DFT-HSE06 gives BaBiAs (P2$_{1}$/m) a V/N of 33.8 Å3/atom.
HISS predicts that SnSi$_{6}$C (Cm) has a V/N of 18.3 Å3/atom.
DFT-r2SCAN gives KBeInF$_{6}$ (P2$_{1}$/m) an energy above the convex hull of 0.0 meV/atom, a cohesive energy of 4.51 eV atom⁻¹ and a mass density of 4.19 g/cm³.
r2SCAN and HSE06 gives CdRhF$_{6}$ (R$\bar{3}$) an ε$_{∞}$ of 2.73, an ε$_{ion}$ of 3.05, a refractive index of 1.65, a birefringence of 0.035, a normal-incidence reflectance below the band gap of 0.060 and a high-frequency polarizability α$_{∞}$ of 9.55 Å³ per formula unit.
r2SCAN + spin-orbit coupling gives Ca3Ta2O8 (I41/a) a band gap E$_{g}$ including spin-orbit coupling (r2SCAN) of 4.71 eV.
DFT-r2SCAN gives a (10$\bar{1}$1)-oriented surface of Ni$_{3}$Cu (P$\bar{6}$m2) (a half-occupied layer of Ni termination above Ni and Ni) an E$_{vac}$ − E$_{F}$ of 4.67 eV.
DFT-PBEsol predicts that neutral $\mathrm{V_{Al}}$ in In$_{2}$Al$_{2}$NP$_{3}$ (Pmm2) (supercell size: 32 atoms) has a calculated E$_{LUMO}$ − E$_{HOMO}$ of 0.000 eV.
DFT-r2SCAN predicts that YCo$_{2}$In (Pmma) has a mass density of 7.36 g/cm³, an energy above the convex hull of competing phases of 21 meV/atom, a cohesive energy of 4.28 eV atom⁻¹ and a N(E$_{F}$) of 0.55 per eV per atom.
DFT-r2SCAN predicts that V$_{5}$W$_{15}$Mo$_{2}$SnBi (I4mm) has a mass density of 15.03 g/cm³, a cohesive energy of 6.66 eV atom⁻¹ and a N(E$_{F}$) of 0.489 per eV per atom.
r2SCAN+rVV10 shifted to the HSE06 gap gives Na$_{2}$LaAcTe$_{4}$ (P2/m) a static refractive index n(0) of 2.54, an ε$_{∞}$ of 6.44, an index of refraction n for 589 nm light of 2.84, a long-wavelength birefringence of 0.117, a birefringence Δn at 589 nm of 0.173 and a direct optical absorption onset E$_{onset}$ at 1 μm⁻¹ of 2.75 eV.
DFT-HSE06 predicts that Be on Ga's site next to a vacancy of In in CuAu-I ordered InGaAs2 (P-4m2) (an ordered alloy) (remark: Be_Ga–v_In can rearrange into a lower defect) has a metastable ε(-/2-) − E$_{v}$ of 0.48 eV and a metastable E$_{c}$ − ε(-/2-) of 0.15 eV.
DFT-r2SCAN predicts that Sc2HfTiP4 (P2/m) has a dip position in the reflection spectrum of 600 nm and a reflectivity at the bottom of the spectral dip of 37 %.